Simulation summary

PBEsol+DMFT gives C3 Hf5 N3 Ti1 (No. 156) a max. long-lived d moment (PM state) of 0.077 Bohr magnetons and a max. instantaneous d moment of 1.476 Bohr magnetons.